Computed values

formula; symmetry; method; result
Fe5 Ga3 Ge2; Cmcm; r²SCAN; "electrons per atom (filled shells, Fe 3d) 6.8; band centre from the Fermi level (filled shells, Fe 3d) -2.75 eV; electrons per atom (filled shells, Ga 4s) 1.2; band centre from the Fermi level (filled shells, Ga 4s) -6.91 eV; electrons per atom (filled shells, Ga 4p) 2.3; band centre from the Fermi level (filled shells, Ga 4p) -3.95 eV"
Al3 C3 Mn4 Mo2; C2/c; r²SCAN; "electrons per atom (filled shells, C 2p) 3.3; band centre from the Fermi level (filled shells, C 2p) -5.16 eV"
Ca4 Ir1 Rh1; C2/c; r²SCAN; "electrons per atom (filled shells, Rh 4d) 9.0; band centre from the Fermi level (filled shells, Rh 4d) -1.67 eV; electrons per atom (filled shells, Ir 5d) 8.9; band centre from the Fermi level (filled shells, Ir 5d) -1.64 eV"
S7 Sc1 Y4; Cm; r²SCAN; "electrons per atom (filled shells, Y 4d) 1.8; electrons per atom (filled shells, Sc 3d) 1.7; electrons per atom (filled shells, S 3p) 4.8; band centre from the Fermi level (filled shells, S 3p) -4.40 eV"
Li2MgSiSe4; Pmn21; r²SCAN; "electrons per atom (filled shells, Si 3p) 2.2; electrons per atom (filled shells, Se 4p) 5.0; band centre from the valence band top (filled shells, Se 4p) -1.73 eV"
BiIn2Se4I; Pnma; r2SCAN+rVV10; "electrons per atom (filled shells, Se 4p) 4.5; band centre from the valence band top (filled shells, Se 4p) -1.88 eV; electrons per atom (filled shells, I 5p) 5.2; band centre from the valence band top (filled shells, I 5p) -1.76 eV"
Ag1 Ga3 La1; I4mm; r²SCAN; "electrons per atom (filled shells, Ga 4s) 1.1; band centre from the Fermi level (filled shells, Ga 4s) -6.48 eV; electrons per atom (filled shells, Ga 4p) 2.1; band centre from the Fermi level (filled shells, Ga 4p) -3.12 eV"
Ca1 O6 Te2 Zn1; C2/c; r2SCAN+rVV10; "electrons per atom (filled shells, O 2p) 5.1; band centre from the valence band top (filled shells, O 2p) -2.51 eV"
Sr2CoO2Cl2; I4/mmm; r2SCAN+U; "electrons per atom (filled shells, Co 3d) 7.2; band centre from the valence band top (filled shells, Co 3d) -2.92 eV; electrons per atom (filled shells, O 2p) 5.3; band centre from the valence band top (filled shells, O 2p) -2.57 eV; electrons per atom (filled shells, Cl 3p) 5.7; band centre from the valence band top (filled shells, Cl 3p) -4.01 eV"
Ba2Ni2In3; C2/m; r²SCAN; "electrons per atom (filled shells, In 5p) 2.6; band centre from the Fermi level (filled shells, In 5p) -2.45 eV"
Ni1 O12 Pu3 Rb2; P-1; r2SCAN+U; "electrons per atom (filled shells, Rb 4p) 6.0; band centre from the valence band top (filled shells, Rb 4p) -9.76 eV; electrons per atom (filled shells, Ni 3d) 8.1; band centre from the valence band top (filled shells, Ni 3d) -3.01 eV; electrons per atom (filled shells, Pu 6d) 1.6; band centre from the valence band top (filled shells, Pu 6d) -3.75 eV"
Co1 Cr1 O6 Pt1; C2/c; r2SCAN+U; "electrons per atom (filled shells, Co 3d) 6.9; band centre from the Fermi level (filled shells, Co 3d) -4.57 eV; electrons per atom (filled shells, Pt 5d) 7.4; band centre from the Fermi level (filled shells, Pt 5d) -4.63 eV; electrons per atom (filled shells, Cr 3d) 4.0; band centre from the Fermi level (filled shells, Cr 3d) -3.27 eV"